Computed values

| formula | symmetry | system | method | remark | result | observed |
|---|---|---|---|---|---|---|
| RbCs<sub>2</sub>As | Fm-3m | - | vdW-DF3-opt1 | - | bulk modulus 14 GPa | - |
| AgAu<sub>2</sub>Bi | P4/mmm | - | DFT-r2SCAN | - | energy of formation 0.07 eV per atom | - |
| Y2MnSi | Amm2 | - | DFT-r2SCAN | - | magnetisation 0.40 T; spin polarisation at Fermi level -38 % | - |
| YbB2O4 | Pbcn | - | DFT-r2SCAN | - | states at the Fermi level 0.092 per eV per atom | - |
| CaLa4Y3Te8 | R-3m | - | r2SCAN+rVV10 | - | colour CIELAB (L*) 48; colour CIELAB (a*) 21; colour CIELAB (b*) 7; colour CIELAB (C*) 22 | - |
| ordered CrTa<sub>0.5</sub>Nb<sub>0.5</sub>C<sub>2</sub> | R-3m | R-3m ordered phase, 20% dissimilar pairs | PBEsol+DMFT | - | largest lasting moment of a d shell in the paramagnet 1.167 μB; largest instantaneous moment of a d shell 2.211 μB; mass enhancement of the quasiparticles 2.242 | - |
| Cs<sub>2</sub>CaZn<sub>2</sub>O<sub>4</sub> | C2/m | - | r2SCAN with spin–orbit coupling | - | r2SCAN gap with the coupling 2.77 eV | - |
| Au<sub>5</sub>ZnAl<sub>2</sub> | C2/c | - | DFT-r2SCAN | - | states at Fermi level with spin-orbit coupling 0.30 per eV per atom | - |
| AgZn<sub>2</sub>AlO<sub>4</sub> | I-42m | - | SevenNet-l3i5+D3(BJ) (machine-learned potential) | - | shear modulus (Hill average) 27.32 GPa; Young's modulus (Hill average) 76.31 GPa; elastic constant C11 162.2 GPa; elastic constant C12 123.5 GPa; elastic constant C13 110.1 GPa; elastic constant C33 123.0 GPa | - |
| C2/m HgCdO2(11-1) on P2/c InTaO4(11-1) | - | - | r2SCAN+rVV10 with HSE06 band edges | - | valence offset (film less substrate) 0.96 eV; conduction offset (film less substrate) -2.54 eV | - |
| Zr<sub>3</sub>Ru<sub>4</sub>Ge<sub>4</sub> | Immm | - | DFT-PBEsol | - | density of states within about 0.4 eV of the Fermi level 0.685 states/eV per atom | - |
| CsPN<sub>2</sub> | C2/c | - | r2SCAN with spin–orbit coupling | - | valence spin splitting 0.00 meV; valence spin splitting coefficient α 0.00 eV Å; conduction spin splitting 0.00 meV; conduction spin splitting coefficient α 0.00 eV Å | - |
| Y3Ga2Si3 | Cmcm | - | DFT-r2SCAN | - | interband ε2 (3 eV) 14; interband ε2 (5 eV) 9.2 | - |
| chalcopyrite zinc germanium nitride | - | - | DFT-r2SCAN | - | rms displacement at 298 K (Zn, c) 0.074 Å; rms displacement at 298 K (Zn, perpendicular to c) 0.068 Å; rms displacement at 298 K (Ge, c) 0.055 Å; rms displacement at 298 K (Ge, perpendicular to c) 0.055 Å; rms displacement at 298 K (N, c) 0.065 Å; rms displacement at 298 K (N, perpendicular to c) 0.063 Å | - |
| NbSbO4 | Pna21 | at 600 K | DFT-r2SCAN | - | frequency below which heat is carried (50%) 62 cm-1; frequency below which heat is carried (90%) 401 cm-1 | - |
| SnIBr2 | C2/m | -3% biaxial strain in the (001) plane | DFT (LDA) | - | volume 34.5 Å³ per atom | - |
| La2NOCl | P3m1 | - | DFT-HSE06 | - | calculated band gap 3.50 eV | - |
| ScCoFeGe2 | I-4m2 | -2.25% biaxial strain in the (001) plane, other dimensions held | MACE-MPA-0 (machine-learned potential) | - | lowest optical phonon at the zone centre (negative if imaginary) 113.4 cm⁻¹ | - |
| W–Ir glass (63 at.% W and 37 at.% Ir) | - | - | DFT-r2SCAN | a learned potential made the glass; some cells are partly ordered; not converged | thermopower at 300 K -1.7 μV/K | - |
| CaIr<sub>4</sub>Ge<sub>6</sub> | I-42m | - | DFT-r2SCAN | - | wavelength (dip in reflectance) 410 nm; reflectance (dip in reflectance) 45 % | - |
| Ba<sub>2</sub>AgScO<sub>4</sub> | P4/mmm | - | a model fitted to full electron-phonon transport (PBEsol, on bands fitted to HSE06's, with spin-orbit coupling) | - | best power factor with electrons, as a mean over directions, by a model fitted to full matrix elements 4.6 μW/(cm K²) | - |
| Sr<sub>2</sub>Pd<sub>3</sub>Ga<sub>4</sub>Sn | P-4m2 | - | DFT-r2SCAN | - | interband ε2 (0.5 eV) 74; interband ε2 (0.75 eV) 59; interband ε2 (1 eV) 37; interband ε2 (1.25 eV) 22; interband ε2 (1.5 eV) 18; interband ε2 (2 eV) 15 | - |
| Ta2Ru7Co | P3m1 | - | PET-OMat-S (machine-learned potential) | - | lowest optical phonon at the zone centre (negative if imaginary) 25.47 cm⁻¹ | - |
| Sn<sub>3</sub>S<sub>2</sub>Se<sub>2</sub>Te<sub>2</sub> | P3m1 | same cell size and shape as Pt<sub>3</sub>S<sub>2</sub>Se<sub>2</sub>Te<sub>2</sub> | r2SCAN+D3(BJ) | - | calculated band gap 0.00 eV | - |
| Er<sub>2</sub>Al | Pnma | - | DFT-r2SCAN | - | shear modulus 34.3 GPa; Young's modulus 86.5 GPa; Poisson ratio 0.26; density 7.90 g/cm³; hydrostatic bulk modulus 60.1 GPa; universal anisotropy index 0.47 | density 8.062 g/cm³ (X-ray density) |
| amorphous Mg<sub>0.6</sub>Nb<sub>0.4</sub>O<sub>1.16</sub>N<sub>0.29</sub>/GaN | - | - | DFT-r2SCAN | a learned potential made the glass | insulator density 3.95 g/cm³; insulator's optical permittivity 4.14 | - |
| CsRbOsO<sub>4</sub> | I-4 | - | DFT-PBEsol | - | elastic constant C33 18.76 GPa; elastic constant C44 2.10 GPa; Poisson's ratio (Hill average) 0.399; longitudinal speed of sound in a polycrystal 2.156 km/s; transverse speed of sound in a polycrystal 0.885 km/s; elastic Debye temperature 100.2 K | - |
| SrCo<sub>4</sub>As<sub>12</sub> | Im-3 | - | DFT-r2SCAN | - | field gradient's asymmetry (As) 0.49; quadrupole coupling size (As) 92.2 MHz; highest NQR line (As) 47.9 MHz | - |
| SrCaIrO<sub>6</sub> | P-31c | - | DFT-r2SCAN | - | volume 15.1 Å³ per atom | - |
| Al2Ga3Sb2As3 | Cm | - | DFT-PBEsol | - | volume 25.0 Å³ per atom | - |
| NbNi<sub>2</sub>Te<sub>2</sub> | Pnma | - | r2SCAN+rVV10 | - | barrier to sliding 1.49 meV/Å²; barrier to sliding, at the harder gap if there are two 1.49 meV/Å² | - |
| HfCuSn2 | P4/nmm | - | DFT-r2SCAN | - | plasma frequency 4.66 eV; rms Fermi velocity 5.99 ×10⁵ m/s; resistivity times mean free path 14.5 ×10⁻¹⁶ Ω m²; lowest plasma frequency 3.82 eV; highest plasma frequency 5.02 eV; resistivity times mean free path along best axis 12.9 ×10⁻¹⁶ Ω m² | - |